{"compound": "Rb₂NpI₂Cl₄", "space_group": "I4/mmm", "method": "r2SCAN+U", "mean Bader basin volume (Rb) [Å³]": 32.3, "mean Bader basin volume (Np) [Å³]": 19.0, "mean Bader basin volume (I) [Å³]": 52.0, "mean Bader basin volume (Cl) [Å³]": 36.7}
{"compound": "C₁₈H₂₀O₈P₂Pb", "space_group": "C2", "method": "r2SCAN+rVV10", "mean Bader basin volume (Pb) [Å³]": 23.6, "mean Bader basin volume (H) [Å³]": 5.8, "mean Bader basin volume (C) [Å³]": 10.4, "mean Bader basin volume (P) [Å³]": 4.1, "mean Bader basin volume (O) [Å³]": 17.0}